Calculated properties

monoclinic Y6NiSe5 (space group No. 12)
functional: r2SCAN
C46: 11.6 GPa